{"formula": "BaBi2B4O10", "sg": "P21/c", "case": "Bi vacancy, site 4e at 0.27 0.65 0.63", "xc": "r2SCAN with HSE06 band edges", "number of unpaired spins in charge state +2": 1, "number of unpaired spins in charge state +1": 2, "number of unpaired spins in charge state -2": 1, "number of unpaired spins in charge state -3": 0.00}
{"formula": "Tl2AgAsCl6", "sg": "I4/m, #87", "xc": "r2SCAN+rVV10", "thallium electric field gradient (V_zz) [×10²¹ V/m²]": -5.61, "quadrupole asymmetry parameter for thallium": 0.00, "silver electric field gradient (V_zz) [×10²¹ V/m²]": 2.15, "quadrupole asymmetry parameter for silver": 0.00, "arsenic electric field gradient (V_zz) [×10²¹ V/m²]": -0.25, "quadrupole asymmetry parameter for arsenic": 0.01}
{"formula": "ZnAlBS4", "sg": "I-4, #82", "case": "free carriers (electrons)", "xc": "HSE06 + spin-orbit coupling", "maximum power factor per unit relaxation time (PF/τ) for Seebeck magnitudes ≥ 100 μV/K at 300 K [×10¹⁰ W/(m K² s)]": 3.4}
{"formula": "a-Sn0.68Ga0.14Al0.09In0.09O1.84", "xc": "r2SCAN+rVV10", "remark": "a learned potential made the glass; this method failed its lab check; its conductivities tend to be low", "κ_AF at 600 K [W/(m K)]": 0.947}
{"formula": "ReF6", "sg": "R-3", "xc": "HSE06+D3(BJ)", "calculated band gap [eV]": 1.8}
{"formula": "Mn3Ge", "sg": "Pm-3n", "experimental value": "Mn3Ge (phase not stated): band gap 0 eV (a metal, no gap)", "xc": "r2SCAN meta-GGA", "calculated band gap [eV]": 0.0}
{"formula": "C9H5CrNO4", "sg": "P21/c, #14", "case": "O-site Cl, 4e Wyckoff site, (x, y, z) = (0.45, 0.62, 0.05)", "xc": "HSE06 hybrid DFT", "trap level E_t − E_v (+/0) [eV]": 0.88, "trap depth E_c − E_t (+/0) [eV]": 1.81, "trap level E_t − E_v (0/−) [eV]": 2.51, "trap depth E_c − E_t (0/−) [eV]": 0.18}
{"formula": "amorphous Zr48Al31Hf21 oxynitride with 29% N", "xc": "r2SCAN+rVV10", "remark": "a learned potential made the glass", "mass density ρ_m [g/cm^3]": 5.99}
{"formula": "MgMn2Sb4O12", "sg": "P1, #1", "xc": "r2SCAN+U", "C11 [GPa]": 131, "C12 [GPa]": 76.9, "C13 [GPa]": 99.5, "C22 [GPa]": 151, "C23 [GPa]": 83.2, "C33 [GPa]": 184}
{"formula": "a-Zn0.67Ge0.25Ga0.08O1.29", "xc": "r2SCAN+rVV10", "remark": "a learned potential made the glass; this method failed its lab check; its conductivities tend to be low", "κ_AF at 600 K [W/(m K)]": 0.779}
{"formula": "FeSb2O4", "sg": "P42/m, #84", "xc": "r2SCAN+U", "effective hole mass parallel to the ab plane [m_e]": 44}
{"formula": "Li2WO4(IV)", "xc": "r2SCAN meta-GGA", "lithium electric field gradient (V_zz) [×10²¹ V/m²]": 0.113, "quadrupole asymmetry parameter for lithium": 0.65, "absolute value of the nuclear quadrupole coupling constant of lithium [MHz]": 0.109, "highest Li NQR frequency [MHz]": 0.058, "tungsten electric field gradient (V_zz) [×10²¹ V/m²]": -22.9, "quadrupole asymmetry parameter for tungsten": 0.85}
{"formula": "Mg2TcN3", "sg": "P-1, #2", "xc": "r2SCAN meta-GGA", "magnetic moment per atom [μ_B/atom]": 0.0}
{"formula": "Ba3N2", "sg": "R-3c, #167", "xc": "r2SCAN meta-GGA", "magnetic moment per atom [μ_B/atom]": 0.0}
{"formula": "Sr2Al6O11", "sg": "Pnnm, #58", "xc": "r2SCAN+rVV10", "bulk modulus K [GPa]": 127}
{"formula": "Zn3InGaO6", "sg": "R3m, #160", "xc": "r2SCAN meta-GGA", "remark": "signs depend on the cell's orientation", "r33 (electronic contribution) [pm/V]": 0.83, "r13 (electronic contribution) [pm/V]": -0.15, "r51 (electronic contribution) [pm/V]": -0.15, "r22 (electronic contribution) [pm/V]": 0.07}